Simulation summary

Formula	Space group	Case	Method	Remark	Result
monoclinic C16H12Cu2HgI4N2S	C2/c, monoclinic	-	r2SCAN+rVV10 shifted to the HSE06 gap	-	principal refractive index at 589 nm (28° from a) 2.08; n_b(589 nm) 2.12; principal index of refraction at λ = 589 nm with vibration direction 22° from c 2.41
aluminum(100) on a platinum manganese (001) substrate, lattice match 4	-	-	r2SCAN+rVV10	-	interface separation energy 4.29 J m⁻²; shortest interfacial contact distance 2.38 angstrom; work function difference (film minus the substrate) -0.781 eV
orthorhombic GeP2	Pbam, orthorhombic	substitutional S impurity at the P site (S(P)), at (0.16, 0.3, 0), Wyckoff 4g, synthesis conditions most conducive to this defect	r2SCAN+rVV10 with HSE06 band edges	-	defect formation energy with E_F halfway between the VBM and CBM 0.67 eV
triclinic C9H13N5S2	P-1, triclinic	-	r2SCAN+rVV10	-	distance to the convex hull 137 meV/atom; crystal binding energy relative to isolated atoms 4.58 eV/atom; ρ_calc 1.55 g/cm3
triclinic C8H12CuN18O6	P-1, triclinic	-	r2SCAN+rVV10	-	mean Bader atomic volume of copper 9.6 Å^3; mean Bader atomic volume of carbon 7.4 Å^3; mean Bader atomic volume of oxygen 14.3 Å^3; mean Bader atomic volume of nitrogen 11.5 Å^3; mean Bader atomic volume of hydrogen 4.4 Å^3
orthorhombic PPd3Sr4	Pmm2, orthorhombic	-	DFT-r2SCAN	-	ε_2 at 0.5 eV excluding the intraband (Drude) term 26; ε_2 at 0.75 eV excluding the intraband (Drude) term 40; ε_2 at 1 eV excluding the intraband (Drude) term 20; ε_2 at 1.25 eV excluding the intraband (Drude) term 14; ε_2 at 1.5 eV excluding the intraband (Drude) term 11; ε_2 at 2 eV excluding the intraband (Drude) term 9.4
B2 AuCs	-	-	HSE06 with spin–orbit coupling	-	intrinsic carrier conc. (T = 600 K) 2.3e+14 per cm³; intrinsic carrier conc. (T = 900 K) 1.8e+16 per cm³
orthorhombic Na2O4U	Pccn, orthorhombic	-	DFT-r2SCAN	-	principal EFG component V_zz at the Na site -1.19 ×10²¹ V/m²; (V_xx − V_yy)/V_zz at the Na site 0.62; modulus of the sodium nuclear quadrupole coupling e²Qq/h 2.98 MHz; max. NQR freq. (Na) 1.58 MHz; principal EFG component V_zz at the U site 44.8 ×10²¹ V/m²; (V_xx − V_yy)/V_zz at the U site 0.26
BiTa3O9	P21/m	(10-1) surface, ending in Bi over 2 O	DFT-r2SCAN	-	vertical relaxation of surface bismuth (negative towards the centre of the slab) -0.11 angstrom
monoclinic FFeO3Te	P2_1/c, monoclinic	-	DFT-HSE06	-	calculated E_g (direct) 3.71 eV; calculated SOC-corrected band gap 3.61 eV
Zr5SnSb2	I4/mcm	-	DFT-r2SCAN	-	maximum ρλ over the transport axes 33.4 ×10⁻¹⁶ Ω m²
C16H16CdN6O8	P-1	-	DFT-HSE06	-	calculated band gap 4.3 eV
amorphous In0.6Nb0.4O1.9 on 4H-SiC	-	-	r2SCAN with hybrid band edges	a learned potential made the glass	hole injection barrier 2.20 eV
amorphous silicon magnesium oxide (Si0.84Mg0.16O1.84)	-	-	r2SCAN+rVV10	a learned potential made the glass	volumetric mass density 2.316 g/cm3; Young's modulus E 70.380 GPa; avg. CN of cations 4.085; average bond length 1.690 angstrom; ΔE_f -2.956 eV/atom
tetragonal MgPt2Zr2	P4/mbm, tetragonal	-	DFT-r2SCAN	-	unscreened Drude plasma energy 3.80 eV; smallest principal Drude plasma energy ħω_p 3.19 eV; energy of the lowest-lying plasmon 10.33 eV; localized surface plasmon resonance quality factor −ε_1/ε_2 at 633 nm 0.06; percentage of solar radiation absorbed by an opaque slab 41 %; T_vis of a 10 nm film 26 %
orthorhombic FeMnO5Y	Pbam, orthorhombic	-	r2SCAN+U	-	elastic constant C11 224 GPa; elastic constant C12 122 GPa; elastic constant C13 129 GPa; elastic constant C22 365 GPa; elastic constant C23 114 GPa; elastic constant C33 367 GPa